DFT results

| Formula | Space group | System | Theory | Remark | Result |
|---|---|---|---|---|---|
| CrK4O4 | No. 2 | - | HSE06 | - | computed direct band gap 3.13 eV |
| TaSbS4 | P2/m | - | r2SCAN+rVV10 | - | average net Bader charge per Ta atom 2.14 e; average net Bader charge per Sb atom 1.41 e; average net Bader charge per S atom -0.89 e |
| Pd2ZrSb | No. 194 | neutral Pd monovacancy, pure-element reservoirs, 32-atom supercell | HSE06 | doubtful: it includes the strain energy of another functional's geometry | energy of formation 1.39 eV |
| monoclinic ZrO2 | No. 14 | O monovacancy paired with Zr-site Sr | HSE06 | shallow levels aren't counted | minimum stable charge -2 e |
| Cu3YSb3 | No. 129 | - | r2SCAN+rVV10 | - | density 7.70 g/cm^3; ΔE vs. competing phases 38 meV/atom; E_coh per atom 3.96 eV per atom; density of states at the Fermi level 0.34 per eV per atom |
| SrBi6O4(PO4)4 | P-1 | at 300 K | r²SCAN | - | ω at 50% κ_ph accumulation 35 cm-1; ω at 90% κ_ph accumulation 223 cm-1 |
| ZnNi3Ca2As4 | No. 115 | - | r²SCAN | - | E_form -0.69 eV per atom |
| NaI3O8 | P-4 | Na vacancy, site 1c at 0.5 0.5 0 | HSE06 | - | transition level ε(3+/-) measured from the VBM 1.45 eV; transition level ε(3+/-) measured down from the CBM 3.20 eV |
| Sr3Ga2P4 | C2/c | temperature: 300, mass of: Sr, mass: 40.1 | Boltzmann equation in r2SCAN, with Sr's mass set to 40.1 | - | directionally averaged κ_L at 300 K from the r2SCAN phonon BTE with one element's mass altered 2.82 W/m-K; largest eigenvalue of κ_lat (r2SCAN, phonon BTE, T = 300 K, one element's mass altered) 3.06 W/m-K; lattice thermal conductivity along the least conductive direction at 300 K (BTE, r2SCAN, one element's atomic mass modified) 2.35 W/m-K; r2SCAN-BTE phonon thermal conductivity anisotropy factor (highest/lowest direction) at 300 K after changing the atomic mass of one element 1.30; isotopically pure average lattice thermal conductivity at 300 K (r2SCAN, BTE, one element's mass changed) 2.83 W/m-K; mean phonon Γ/ω at 300 K (r2SCAN BTE, atomic mass of one species altered) 1.73 % |
| MnCoB2 | Pmn21 | - | r²SCAN | - | elastic constant C11 484 GPa; elastic constant C12 199 GPa; elastic constant C13 197 GPa; elastic constant C22 384 GPa; elastic constant C23 135 GPa; elastic constant C33 433 GPa |
| Ca6P3O | No. 36 | - | r2SCAN+rVV10 | - | average volume of calcium atoms by Bader partitioning 15.8 Å³; average volume of phosphorus atoms by Bader partitioning 46.4 Å³; average volume of oxygen atoms by Bader partitioning 21.4 Å³ |
| Pt2NiCo2 | No. 160 | - | HSE12 | - | computed E_g 0.00 eV |